First-principles data

LaP₇ (space group P2₁/c), chromium substituting for phosphorus
functional: r2SCAN, against HSE06's band edges
donor ionization energy: 0.87 eV
acceptor transition level relative to the valence band maximum: 1.27 eV
deepest defect energy level (above the VBM or below the CBM, whichever is closer): 0.57 eV
peak emission energy Eem of the defect: 0.50 eV
classical barrier for nonradiative carrier capture: 0.17 eV